1. La2Rh3IrSn4 in P-4m2: DFT (r2SCAN) L* value 75, CIE a* -1, b* value 4, C* 4
2. hcp K in P6₃/mmc, No. 194: PET-OMAD-S (machine-learned potential) second-order elastic constant C11 4.06 GPa, second-order elastic constant C12 3.67 GPa, second-order elastic constant C13 1.54 GPa, second-order elastic constant C33 6.51 GPa, second-order elastic constant C44 1.04 GPa